{"formula": "InNY3", "sg": "#221", "xc": "DFT-r2SCAN", "density of states within about 0.2 eV of the Fermi level [states/eV per atom]": 0.396, "shear modulus (Hill average) [GPa]": 69.75, "Young's modulus (Hill average) [GPa]": 167.0, "elastic constant C11 [GPa]": 185.8, "elastic constant C12 [GPa]": 45.01, "elastic constant C44 [GPa]": 69.31}